Computed values

Task: estimate the r2SCAN result for V_{Ir}[0] in 6H-SrIrO3 (space group C2/c) (Wyckoff position 8f (0.02, 0.34, 0.15), in the Ir-rich limit).
Answer: unrelaxed formation energy 3.93 eV and change of net moment 3.5 μB